Computed values

With PBEsol+SOC, we obtain for EuSrTi2O6 (space group I-42m) (under 2 GPa pressure) a near-Fermi-level density of states (DOS, window half-width ≈ 0.2 eV) of 0.814 states/eV per atom, a maximum local spin moment of 6.379 μ_B and a largest magnitude of the atomic orbital moment μ_L of 0.562 μ_B.